Computed values

CaPtIn4 (space group Cmcm, orthorhombic) by GGA-PBE => net moment per formula unit 0.00 μB
half-Heusler zirconium nickel tin (space group F-43m, cubic) by r²SCAN => net moment per formula unit 0.00 μB
CaZr4Te2Se6 (space group C2/m, monoclinic) by r²SCAN => net moment per formula unit 0.00 μB
CuRhTe4 (space group P21/c) by r²SCAN0 => net moment per formula unit 0.00 μB
CuGe2SnO5 (space group P3m1, trigonal) by r²SCAN+rVV10 => net moment per formula unit 0.24 μB
Ti6NbSn (space group Amm2) by r²SCAN => net moment per formula unit 0.00 μB
CsCuZnSe2 (space group I4/m, tetragonal) by r²SCAN => net moment per formula unit 0.00 μB
EuFe4Ge2 (space group P4_2/mnm, tetragonal) by PBE+U (remark: another spin order may be lower) => net moment per formula unit 1.85 μB